Calculated properties

Q: What does r2SCAN give for Ba2SrSb2 (Pnma)?
A: The mass per unit volume is 4.74 g/cm³, the energy above the lowest-energy combination of other phases is 21 meV per atom and the energy of cohesion is 3.46 eV/atom.

Q: What does r2SCAN+U give for FeHPO3 (Cmc2_1)?
A: The mass per unit volume is 3.26 g/cm³ and the energy above the lowest-energy combination of other phases is 4 meV per atom.

Q: What does r2SCAN+rVV10 give for CsCl5 (I4/mmm)?
A: The mass per unit volume is 2.66 g/cm³, the energy above the lowest-energy combination of other phases is 11 meV per atom and the energy of cohesion is 2.17 eV/atom.

Task: estimate the r2SCAN result for cubic Na3Sb (Fm-3m).
Answer: mass per unit volume 3.05 g/cm³, energy above the lowest-energy combination of other phases 23 meV per atom and energy of cohesion 2.00 eV/atom
Measurements on Na3Sb (hexagonal, P63/mmc) find a density of 2.68 g/cm³ (calculated from X-ray cell).

Q: What does r2SCAN give for ZnCu2O3 (P-3m1)?
A: The mass per unit volume is 7.056 g/cm³, the average nearest-neighbour interatomic distance is 2.108 Å, the unit cell dimension a is 2.992 Å, the cell length c is 7.301 Å and the mean bond length between the Cu site and its 6 nearest neighbours is 2.111 Å.

Q: What does r2SCAN+U give for oxyvanite (V3O5)?
A: The mass per unit volume is 4.72 g/cm³ and the N(E_F) is 0.12 per eV per atom.
In the lab, V3O5 (P2/c) shows a density of 4.73 g/cm³.

Q: What does r2SCAN+U give for VCoO3 (Cc)?
A: The mass per unit volume is 5.28 g/cm³ and the energy above the lowest-energy combination of other phases is 56 meV per atom.

Q: What does r2SCAN+rVV10 give for TaNdO4 (P2_1/c)?
A: The mass per unit volume is 8.22 g/cm³ and the energy above the lowest-energy combination of other phases is 17 meV per atom.

Task: estimate the r2SCAN result for KGeF3 (Pnma).
Answer: mass per unit volume 3.04 g/cm³, energy above the lowest-energy combination of other phases 76 meV per atom and energy of cohesion 4.10 eV/atom

Task: estimate the r2SCAN+rVV10 result for Cu3LiSe3 (R-3).
Answer: mass per unit volume 5.72 g/cm³, energy above the lowest-energy combination of other phases 19 meV per atom, energy of cohesion 3.58 eV/atom and N(E_F) 0.71 per eV per atom

Task: estimate the PBE result for Cs3GdI2Cl4 (C2/c).
Answer: mass per unit volume 3.20 g/cm³, energy above the lowest-energy combination of other phases 16 meV per atom and energy of cohesion 3.41 eV/atom

Q: What does r2SCAN give for La2SbO2 (I4/mmm)?
A: The mass per unit volume is 6.21 g/cm³, the energy of cohesion is 6.17 eV/atom and the N(E_F) is 0.17 per eV per atom.

Q: What does PBE give for Zn2CdMgO4 (Pm)?
A: The mass per unit volume is 4.070 g/cm³, the average nearest-neighbour interatomic distance is 1.957 Å, the unit cell dimension a is 5.250 Å, the length of lattice vector b is 3.226 Å, the cell length c is 8.135 Å and the conventional unit cell angle β is 101.1 degrees.

Task: estimate the r2SCAN+rVV10 result for Be5Rb2F12 (C222).
Answer: mass per unit volume 2.67 g/cm³, energy above the lowest-energy combination of other phases 79 meV per atom and energy of cohesion 5.06 eV/atom

Q: What does r2SCAN+rVV10 give for CrAgCsTe2 (Cccm)?
A: The mass per unit volume is 5.80 g/cm³ and the energy of cohesion is 3.15 eV/atom.

Q: What does PBE give for CoW2B2 (Immm)?
A: The mass per unit volume is 14.40 g/cm³, the energy above the lowest-energy combination of other phases is -18 meV per atom, the energy of cohesion is 7.33 eV/atom and the N(E_F) is 0.49 per eV per atom.

Task: estimate the r2SCAN result for NaCo5CrS7 (P3m1).
Answer: mass per unit volume 3.93 g/cm³, energy above the lowest-energy combination of other phases 25 meV per atom and energy of cohesion 4.19 eV/atom

Task: estimate the r2SCAN+rVV10 result for Nb4AgLi3O12 (R3).
Answer: mass per unit volume 5.30 g/cm³, energy above the lowest-energy combination of other phases 23 meV per atom and energy of cohesion 6.10 eV/atom

Q: What does r2SCAN give for Nb4LaKO12 (Amm2)?
A: The mass per unit volume is 4.96 g/cm³, the energy above the lowest-energy combination of other phases is 33 meV per atom and the energy of cohesion is 6.61 eV/atom.

Task: estimate the r2SCAN result for PtCa4O6 (R-3c).
Answer: mass per unit volume 5.34 g/cm³, energy above the lowest-energy combination of other phases 5 meV per atom and energy of cohesion 5.40 eV/atom

Task: estimate the r2SCAN+U result for ilmenite-type MnNiO3 (R-3).
Answer: mass per unit volume 5.67 g/cm³ and energy above the lowest-energy combination of other phases -45 meV per atom

Task: estimate the r2SCAN result for ZrSiSb (I4/mmm).
Answer: mass per unit volume 6.54 g/cm³, energy above the lowest-energy combination of other phases 70 meV per atom, energy of cohesion 4.89 eV/atom and N(E_F) 0.38 per eV per atom

Task: estimate the r2SCAN result for Co3Mn2Sc (R-3m).
Answer: mass per unit volume 6.59 g/cm³, energy of cohesion 4.11 eV/atom and N(E_F) 0.468 per eV per atom

Task: estimate the PBE result for RuDySi (Pnma).
Answer: mass per unit volume 8.99 g/cm³, energy above the lowest-energy combination of other phases -15 meV per atom and N(E_F) 0.80 per eV per atom

Q: What does r2SCAN+U+rVV10 give for KMnO2 (Cmcm)?
A: The mass per unit volume is 4.10 g/cm³.

Task: estimate the r2SCAN result for FeHf2P2 (P6_3/mmc).
Answer: mass per unit volume 10.12 g/cm³, energy above the lowest-energy combination of other phases 127 meV per atom, energy of cohesion 5.85 eV/atom and N(E_F) 0.49 per eV per atom

Q: What does r2SCAN+rVV10 give for AuICl (Ibam)?
A: The mass per unit volume is 6.63 g/cm³ and the energy of cohesion is 2.42 eV/atom.

Q: What does r2SCAN give for geikielite (TiMgO3) (R-3)?
A: The mass per unit volume is 3.91 g/cm³, the energy above the lowest-energy combination of other phases is -20 meV per atom and the energy of cohesion is 6.22 eV/atom.
Measurements on it find a density of 3.896 g/cm³ (geikielite, rhombohedral, X-ray).

Q: What does r2SCAN give for V4S3Cl2 (R3m)?
A: The mass per unit volume is 3.81 g/cm³, the energy above the lowest-energy combination of other phases is 5 meV per atom and the energy of cohesion is 4.80 eV/atom.

Task: estimate the r2SCAN+U result for W2Cs3Cl9 (R3m).
Answer: mass per unit volume 4.21 g/cm³ and energy above the lowest-energy combination of other phases -12 meV per atom

Q: What does r2SCAN give for TlLiCs2F6 (R-3m)?
A: The mass per unit volume is 5.62 g/cm³, the energy above the lowest-energy combination of other phases is 16 meV per atom and the energy of cohesion is 3.71 eV/atom.

Q: What does PBEsol give for InKS2 (R-3m)?
A: The mass per unit volume is 3.850 g/cm³, the average nearest-neighbour interatomic distance is 2.772 Å, the unit cell dimension a is 3.878 Å, the cell length c is 21.66 Å and the mean bond length between the In site and its 6 nearest neighbours is 2.653 Å.
When it is measured, a = 3.875, c = 21.794 Å (α-NaFeO2 type, 298 K).